formula & symmetry & functional & result \\
\hline
HfAsSe & Immm & r2SCAN & unscreened Drude plasma energy 1.51 eV; minimum principal-axis bare plasma energy ħω_p,min 0.87 eV; lowest plasmon excitation energy 20.27 eV; solar-weighted absorptance of an optically thick sample 56 %; VLT (10 nm film) 36 %; width of the hyperbolic region 0.59 eV \\
barium lutetium copper sulfide (BaLuCuS$_3$) & Cmcm & r2SCAN & Ba-site V$_{zz}$ -3.18 ×10²¹ V/m²; barium electric field gradient (EFG) asymmetry parameter 0.59; unsigned quadrupole coupling constant (QCC) of Ba 18.2 MHz; highest Ba NQR frequency 9.59 MHz; Lu-site V$_{zz}$ 3.45 ×10²¹ V/m²; lutetium electric field gradient (EFG) asymmetry parameter 0.20 \\